Calculated properties

According to r2SCAN, Cs4Be3O5 (C2/c) has an electron density of states mass of 0.44 m_e, an effective density of conduction states at 300 K of 7.4e+18 per cm³, a distance to the next conduction band of 0.18 eV, a hole mass of 7.6 m_e, a hole density of states mass of 11 m_e and an effective density of valence states at 300 K of 9.1e+20 per cm³. According to r2SCAN+rVV10, Rb6OTe2 (P-3m1, #164) has an electron density of states mass of 0.32 m_e, an effective density of conduction states at 300 K of 4.5e+18 per cm³, a distance to the next conduction band of 1.79 eV, a hole mass of 19 m_e, a hole density of states mass of 20 m_e and an effective density of valence states at 300 K of 2.3e+21 per cm³. According to r2SCAN, Rb3NaOs2O8 (P-3m1) has an electron density of states mass of 7.3 m_e, an effective density of conduction states at 300 K of 5e+20 per cm³, a distance to the next conduction band of its spin of 0.01 eV, a hole mass of 15 m_e, a hole density of states mass of 12 m_e and an effective density of valence states at 300 K of 1e+21 per cm³. At the r2SCAN level, TaNbO5 (Cc, #9) shows an electron density of states mass of 1.4 m_e, an effective density of conduction states at 300 K of 4.3e+19 per cm³, a distance to the next conduction band of 0.25 eV, a hole mass of 2.9 m_e, a hole density of states mass of 3.1 m_e and an effective density of valence states at 300 K of 1.4e+20 per cm³.